Li3 Na1 O6 Rh2 [#12] / r2SCAN / unit cell volume 228.2 Å³ / number of atoms in the cell 24
Cu3 O3 Sc1 [#20] / r2SCAN / unit cell volume (112 atoms) 1375 Å³
Pd1 Pt1 S6 Si2 [#8] / r2SCAN+rVV10 / unit cell volume (20 atoms) 415.4 Å³
Ti3 V1 [#225] / LDA / unit cell volume 238.1 Å³ / number of formula units Z 4
Lu1 S4 Sc5 Se4 [#2] / MACE-MPA-0 (machine-learned potential) / unit cell volume 305.4 Å³ / number of atoms in the cell 14
Ga1 Ni5 Tb3 [#74] / PBE / unit cell volume (36 atoms) 607.3 Å³
ZnZrO3 [R3m] / r2SCAN / unit cell volume (hexagonal axes, Z = 3) 178.5 Å³ / volume per atom 11.90 Å³
CsCl-type ScPt / MS2 / unit cell volume 35.06 Å³ / number of atoms in the cell 2
O5 Ti1 W1 [#31] / PET-OMat-S (machine-learned potential) / unit cell volume (14 atoms) 190.1 Å³
B2 N2 S1 Sc8 Se3 [#12] / r2SCAN / unit cell volume 522.9 Å³ / number of formula units Z 2
MgHfO3 [Cmcm] / LDA / unit cell volume (20 atoms) 213.3 Å³
Ni11 O26 V6 [#2] / r2SCAN+U / unit cell volume (Z = 1) 451.5 Å³